{"formula": "Nb2Mo2CN2", "sg": "Imm2, #44", "xc": "DFT-HSE06", "cell volume (Z = 2) [Å³]": 158.1}
{"formula": "Ta5Ge", "sg": "Cmmm, #65", "xc": "DFT-r2SCAN", "cell volume (Z = 2) [Å³]": 209.6, "volume per atom [Å³]": 17.47}
{"formula": "K4AuI2Cl", "sg": "P2/m, #10", "xc": "DFT-PBEsol", "cell volume (Z = 1) [Å³]": 304.6}
{"formula": "Fe5Ni3Pt2", "sg": "R-3m, #166", "xc": "DFT-PBE", "cell volume (hexagonal axes, Z = 3) [Å³]": 383.3}